DFT results

| Crystal | Space group | Case | Method | Result | measured |
|---|---|---|---|---|---|
| orthorhombic BaLu₂Te₄ | Pnma | - | r²SCAN+rVV10 | isochoric molar heat capacity at 50 K 98.0 J/(mol K); isochoric molar heat capacity at 100 K 147.7 J/(mol K); isochoric molar heat capacity at 200 K 167.3 J/(mol K); isochoric molar heat capacity at 298 K 171.5 J/(mol K); isochoric molar heat capacity at 600 K 173.6 J/(mol K); isochoric molar heat capacity at 1000 K 174.3 J/(mol K) | - |
| tetragonal Sc₂AgIn | P4/mmm | - | DFT (r2SCAN) | energy above hull (E_hull) 22 meV atom⁻¹; atomisation energy per atom 3.74 eV/atom; N(EF) 0.77 per eV per atom; γ_band 7.28 mJ/(mol K²); theoretical density 6.10 g/cm^3 | - |
| Ti4MnInGa2 | P4/mmm | double counting: fixed, bands: r2scan, kelvin: 600 | r²SCAN+DMFT at 600 K with a fixed double counting | minimum of the magnetic-ion character at the VBM and at the CBM (DMFT, 0 if gapless or if the gap is set by a wide band) 0.00 %; electronic heat capacity coefficient by DMFT 36.8 mJ/(mol K²) | - |
| NiPt | Pmma | double counting: fixed, bands: pbesol, kelvin: 600 | PBEsol+DMFT at 600 K with a fixed double counting | minimum of the magnetic-ion character at the VBM and at the CBM (DMFT, 0 if gapless or if the gap is set by a wide band) 0.00 %; electronic heat capacity coefficient by DMFT 16.6 mJ/(mol K²) | Pt0.5Ni0.5 (alloy, disordered fcc, Fm-3m): Sommerfeld coefficient 12.81 mJ/(mol K²) (polycrystal, disordered, low-temperature specific heat) |
| U2Al3C4 | P63/mmc | - | DFT (r2SCAN) | energy above hull (E_hull) 20 meV atom⁻¹; atomisation energy per atom 6.10 eV/atom; N(EF) 0.74 per eV per atom; γ_band 15.66 mJ/(mol K²); theoretical density 8.43 g/cm^3; DFT+SOC formation energy -0.326 eV/atom | - |
| hexagonal YMgZn | P6₃/mmc | - | DFT (r2SCAN) | energy above hull (E_hull) 21 meV atom⁻¹; atomisation energy per atom 2.73 eV/atom; N(EF) 0.58 per eV per atom; γ_band 4.11 mJ/(mol K²); theoretical density 4.44 g/cm^3 | - |
| Tb(HCO2)3 | R3m | - | DFT (r2SCAN) | isochoric molar heat capacity at 50 K 30 J/(mol K); isochoric molar heat capacity at 100 K 87 J/(mol K); isochoric molar heat capacity at 200 K 146 J/(mol K); isochoric molar heat capacity at 298 K 173 J/(mol K); isochoric molar heat capacity at 600 K 233 J/(mol K); isochoric molar heat capacity at 1000 K 274 J/(mol K) | - |
| half-Heusler MgCuSb | F4̄3m | - | DFT (r2SCAN) | energy above hull (E_hull) 0.0 meV atom⁻¹; atomisation energy per atom 3.05 eV/atom; N(EF) 0.11 per eV per atom; γ_band 0.75 mJ/(mol K²); theoretical density 5.88 g/cm^3; DFT+SOC formation energy -0.335 eV/atom | - |